* Ti5Ru4Zn (P4/mmm): GGA-PBEsol cell volume (10 atoms) 142.8 Å³
* In2GaSe2S (Cm): SevenNet-l3i5+D3(BJ) (machine-learned potential) volume of the unit cell (24 atoms) 653.5 Å³, volume per atom 27.23 Å³
* Nb6PbSe16 (Amm2, no. 38): SevenNet-l3i5 (machine-learned potential) cell volume (46 atoms) 1246 Å³
* Fe2O5P (C2/c, no. 15): r2SCAN+U unit-cell volume (Z = 4) 359.7 Å³, volume per atom 11.24 Å³
* hexagonal BRh: r²SCAN volume of the conventional unit cell 40.40 Å³, number of formula units Z 2
* Cu2O6SeW2 (Fd-3m, no. 227): r²SCAN unit cell volume (Z = 8) 1124 Å³
* Cl5MnNaTl (C2/c, no. 15): r2SCAN+U+rVV10 volume of the conventional unit cell 877.1 Å³, number of atoms in the cell 32, volume per atom 27.41 Å³
* zincblende Sn0.5Ge0.5: r2SCAN+D3(BJ) cell volume (8 atoms) 226.3 Å³
* TiSnO4 (I-4m2): LDA unit cell volume (Z = 2) 147.1 Å³
* B5ErV3Zr2 (P63/mmc, no. 194): GGA-PBE volume of the unit cell (22 atoms) 311.3 Å³
* La2S3 (Pnma, no. 62): r²SCAN unit cell volume (Z = 4) 505.0 Å³
* BeZnS2 (Cm): GGA-PBEsol unit cell volume (Z = 4) 264.4 Å³, volume per atom 16.53 Å³
* zinc-blende BP (F-43m): WC conventional cell volume 92.59 Å³, number of atoms in the cell 8
* C8H18Cl4N2O4Pt (P21/c, no. 14): r2SCAN+rVV10 unit cell volume 708.9 Å³, number of atoms in the cell 74, volume per atom 9.580 Å³
* Ge4S6SeTe (R3m, no. 160): GGA-PBEsol cell volume (hexagonal axes, 36 atoms) 738.5 Å³
* Cs14Cu11O13 (P1): r²SCAN volume of the unit cell (Z = 1) 1017 Å³
* Ni2Cu3In5 (Cm): GGA-PBEsol conventional cell volume (20 atoms) 327.2 Å³
* In3SnTe4 (I4/mmm, no. 139): r2SCAN+rVV10 cell volume (Z = 2) 482.9 Å³, volume per atom 30.18 Å³
* Cs2HfO3 (P21/c, no. 14): MACE-MPA-0 (machine-learned potential) cell volume 1935 Å³, number of atoms in the cell 72
* BiO4Sb (I41/a, no. 88): GGA-PBEsol unit cell volume (24 atoms) 324.2 Å³
* BaSrRu2O6 (Amm2): GGA-PBEsol unit cell volume 248.2 Å³, number of formula units Z 2, volume per atom 12.41 Å³
* SrCoCuZn (R3m): HSE12s cell volume V (hexagonal axes) 271.4 Å³, number of formula units Z 3, volume per atom 22.62 Å³
* Mg2N2OSSc2 (I4/mmm, no. 139): r2SCAN+D3(BJ)-ATM unit cell volume 195.8 Å³, number of atoms in the cell 16, volume per atom 12.24 Å³
* AgAuTl2Te8 (P-1): PET-MAD-S 1.6 (machine-learned potential) unit cell volume (12 atoms) 380.3 Å³, volume per atom 31.69 Å³
* CoNi5 (P4/mmm, no. 123): r2SCAN-L volume of the unit cell (Z = 1) 64.01 Å³
* ordered Ge0.5Si1.5C3 (Cm, no. 8): MACE-MPA-0 (machine-learned potential) (remark: doubtful: this method may have relaxed the cell to another structure than the given one) unit cell volume 205.9 Å³, number of atoms in the cell 20
* AlV2Zn2 (P1, no. 1): GGA-PBEsol unit cell volume 68.80 Å³, number of formula units Z 1
* YCu3Ge (P4mm): PET-MAD-S 1.6 (machine-learned potential) unit-cell volume (5 atoms) 81.05 Å³
* ordered Ge0.125Si0.875 (Pmm2, no. 25): GFN1-xTB (tight binding) cell volume 178.2 Å³, number of atoms in the cell 8
* Ag3KS2 (R-3m, no. 166): vdW-DF-C09 unit cell volume (hexagonal axes, Z = 3) 402.1 Å³, volume per atom 22.34 Å³
* Hg7In (Fm-3m, no. 225): MS1 unit cell volume (32 atoms) 808.9 Å³, volume per atom 25.28 Å³
* Cr3Fe9O16 (Pmm2, no. 25): PBE+U volume of the conventional unit cell (28 atoms) 319.2 Å³